r²SCAN gives Ca2V2O7(O2) (C2/c) an energy above hull of 33 meV/atom, a cohesive energy of 5.53 eV/atom and a density of 2.77 g/cm³. r²SCAN gives the (01-12) surface of Mo3N2 (R-3m) (ending in N over Mo) an outer atoms move out from slab middle (N) of -0.20 Å. r²SCAN predicts that an O-for-P substitution paired with an interstitial H atom (O_{P}–H_{i}) in zincblende gallium phosphide (F-43m) has a transition level above valence band (+2/0) of 0.25 eV. r²SCAN gives BaAu2Al2 (I4/mmm) a states at Fermi level with spin-orbit coupling of 0.56 per eV per atom. r2SCAN+rVV10 and r2SCAN predicts that La3AsS6 (Cmc21) has an electron Frohlich coupling of 2.14, an electron polaron binding of 76 meV, an electron polaron mass of 2.2 m_e, a hole Frohlich coupling of 2.05, a hole polaron binding of 73 meV and a hole polaron mass of 1.9 m_e. r2SCAN+rVV10 predicts that RbK2MgBr5 (Immm) has a hole mass (along b) of 0.59 m_e and a hole mass (along c) of 25 m_e. r2SCAN with HSE06 band edges predicts that Cr on Nb's site in BaNbSbO6 (P-31c) has a transition level above valence band (+1/0) of 1.45 eV, a transition level below conduction band (+1/0) of 2.76 eV, a transition level above valence band (0/-1) of 2.48 eV, a transition level below conduction band (0/-1) of 1.72 eV and a transition level above valence band (-1/-2) of 3.71 eV. r2SCAN+rVV10 predicts that AuGeTe2 (Pmm2) has an elastic constant (C11) of 120 GPa, an elastic constant (C12) of 22.0 GPa, an elastic constant (C13) of 66.1 GPa, an elastic constant (C22) of 175 GPa, an elastic constant (C23) of 20.3 GPa and an elastic constant (C33) of 100 GPa.